Computed values

Y3ScO6 in #148, Zr_Sc center, site 3b at 0 0 0.5, in the growth that favours it most; r²SCAN with HSE06 band edges; formation energy (EF = Eg/2): -1.40 eV
CaMgZnAl in F-43m; r²SCAN; ħω_p: 6.04 eV; Fermi-surface rms average of vF: 10.6 ×10⁵ m/s; electrical resistivity times electron MFP: 14.3 ×10⁻¹⁶ Ω m²
SrAu2Te2 in P-3m1; r²SCAN+rVV10; 1D u_rms(Sr) at 298 K: 0.114 Å; 1D u_rms(Au) at 298 K: 0.144 Å; 1D u_rms(Te) at 298 K: 0.128 Å
Y5Pt2O12 in #12; r²SCAN (remark: metallic, and in good metals electrons carry most of the heat); K/G: 2.30; longitudinal elastic wave velocity (vl): 6.14 km/s; shear-wave speed cs: 3.22 km/s; average speed of sound: 3.60 km/s; Debye temperature TD: 453 K; κL,min: 1.2 W/(m K)